TaV₁₄W in Cmmm
functional: DFT-r2SCAN
D(E_F): 1.26 per eV per atom

Ga₄IrNi₃Y₂ in P4̄m2
functional: DFT-r2SCAN
ε″ (interband, 0.5 eV): 74
ε″ (interband, 0.75 eV): 45
ε″ (interband, 1 eV): 32
ε″ (interband, 1.25 eV): 24
ε″ (interband, 1.5 eV): 19
ε″ (interband, 2 eV): 16

Au₄Mg₅ in P6₃/mcm
functional: DFT-r2SCAN
optical dielectric constant (real part, 633 nm): -24
absorptive part ε_2 of the complex permittivity for 633 nm light: 13

wurtzite AlN, vacancy-S pair (V_N–S_N)
functional: DFT-HSE06
spin magnetic moment in the +3 charge state: 1 μB
spin magnetic moment in the +2 charge state: 0 μB
spin magnetic moment in the +1 charge state: 1 μB
spin magnetic moment in the 0 charge state: 0 μB
spin magnetic moment in the -1 charge state: 1 μB
spin magnetic moment in the -2 charge state: 0 μB